First-principles data

- trigonal La2SbH3 [No. 164]: r2SCANh total magnetic moment per formula unit 0.00 μB
- trigonal CrTiSi3C5 [No. 156]: BLYP+SOC (remark: another spin order may be lower) total magnetic moment per formula unit 2.00 μB